Computed values

DFT (r2SCAN) run on hexagonal Al3Ba5Ga2Ge in P-6m2 finished: Ba 5d contribution to N(E_F) in states per eV per Ba atom = 0.19, Ga 4s contribution to N(E_F) in states per eV per Ga atom = 0.018, Ga 4p contribution to N(E_F) in states per eV per Ga atom = 0.28, Al 3p contribution to N(E_F) in states per eV per Al atom = 0.19, Ge 4s contribution to N(E_F) in states per eV per Ge atom = 0.002, Ge 4p contribution to N(E_F) in states per eV per Ge atom = 0.38
DFT (r2SCAN) run on CaNb3O6 in Immm finished: net magnetic moment μ = 0.00 Bohr magnetons per atom
r²SCAN+rVV10 run on P63/mmc Zr(0001) on F-43m InSb(111)A finished: minimum atom–atom distance between film and substrate = 2.94 Å
DFT (r2SCAN) run on Y8PtGa2 in C2/m finished: imaginary dielectric function ε_2 (interband only) at 0.5 eV = 63, imaginary dielectric function ε_2 (interband only) at 0.75 eV = 41, imaginary dielectric function ε_2 (interband only) at 1 eV = 33, imaginary dielectric function ε_2 (interband only) at 1.25 eV = 28, imaginary dielectric function ε_2 (interband only) at 1.5 eV = 25, imaginary dielectric function ε_2 (interband only) at 2 eV = 18
r²SCAN+rVV10 run on monoclinic KMnSe4Th in P2_1/m finished: enthalpy of formation = -1.45 eV per atom
r²SCAN+SOC run on monoclinic ordered In0.6Al0.4P in C2/m, (010)-oriented surface, thickness t = 5.6 Å finished: DOS within ~0.2 eV of E_F = 0.444 states/eV per atom
DFT (r2SCAN) run on tetragonal GeHf3O8 in I-42m finished: C11 = 403 GPa, C12 = 219 GPa, C13 = 124 GPa, C33 = 357 GPa, C44 = 16.3 GPa, C66 = 98.6 GPa
DFT (r2SCAN) run on cubic Nb3Ru in Pm-3n finished: atomic volume = 17.0 Å3/atom
r²SCAN+rVV10 run on WC-type ZrTe (11-20)/rhombohedral Sb2Te3 (0001) stack (remark: this method failed a lab check: work of separation) finished: work of separation = 0.954 J/m^2
B3PW91 run on hexagonal AgBa2CuSb2 in P-6m2 finished: computed lowest direct bandgap = 1.320 eV
DFT (r2SCAN) run on Ba2Pt6GeAs in R-3m finished: volume-normalized absorption cross section of a small nanosphere in water (400–700 nm) = 17 μm²/μm³, volume-normalized absorption cross section of a small nanosphere in water (700–1350 nm) = 6.7 μm²/μm³
DFT (r2SCAN) run on orthorhombic Ba2O4Pd in Cmmm (remark: doubtful) finished: electron effective mass = 3.15 m_0
DD-RSH-CAM run on tetragonal BaO3Ti, oxygen interstitial (O_i) (remark: By its imaginary polar vibration the perfect crystal would distort at 0 K, and these numbers are for the undistorted form) finished: E_ZPL (electron capture, initial charge +1) = 3.03 eV, relaxation energy for electron capture in charge state +1 = 1.31 eV, mean phonon energy of the q → q − 1 electron-capture transition with q = +1 = 118 meV, lower-bound Huang-Rhys factor for capture of an electron by the defect with charge +1 = 11.1, classical nonradiative multiphonon (NMP) barrier for electron capture in charge state +1 = 0.56 eV, free-to-bound emission peak (radiative electron capture, initial q = +1) = 1.72 eV
DFT (r2SCAN) run on rhombohedral NiO2Sb in R-3m finished: average nickel spin moment with its induced spin polarisation included = 1.81 μ_B
DFT (PBEsol) run on Co3CuAl4 in P4/mmm, neutral Cu-on-Al antisite (8-fold site), 32-atom cell, from the pure elements finished: formation enthalpy = 1.69 eV
r²SCAN+U run on monoclinic Cu3O16P4Pb3 in C2/c finished: Cu-projected spin moment magnitude from a calculation with spin-orbit coupling = 0.74 μ_B, net spin moment μ_S from a spin-orbit calculation = 1.00 μB per formula unit